PBEsol gives ordered Ge0.25Si0.75O2 [Pmmm] (+1.5% [001]/[100] shear strain) a mean distance to the nearest neighbour of 1.783 Å, a shortest distance from O to its first shell of neighbours of 1.761 Å and a longest distance from O to its first shell of neighbours of 1.892 Å.
PBE predicts that the (11-20) face of Na1 Nb1 O2 [P63/mmc] (4.5 Å thick film) has a mean distance to the nearest neighbour of 2.018 Å, a distance between the film's outermost nuclei of 3.780 Å and a shortest distance between two atoms of 1.886 Å.